Calculations on CuNiTiW (F4̄3m) with EAM (force field) yield a lowest zone-centre optic mode frequency (negative when imaginary) of 192.1 cm^-1. Calculations on Ru₃Si (Fm3̄m) with PET-OMat-S (machine-learned potential) yield a lowest zone-centre optic mode frequency (negative when imaginary) of 138.7 cm^-1. With PET-MAD-S 1.6 (machine-learned potential), we obtain for AlGaNSb (Pmm2) a lowest zone-centre optic mode frequency (negative when imaginary) of 94.03 cm^-1. Calculations on Al₃As₂P (I4̄m2) with PET-OMAD-S (machine-learned potential) yield a lowest zone-centre optic mode frequency (negative when imaginary) of 83.04 cm^-1, a lattice thermal conductivity (κxx + κyy + κzz)/3 at 300 K of 41.03 W m⁻¹ K⁻¹, a basal-plane (⊥ c) lattice thermal conductivity at T = 300 K of 44.80 W m⁻¹ K⁻¹ and an average lattice thermal conductivity of the isotopically pure crystal at 300 K of 41.03 W m⁻¹ K⁻¹.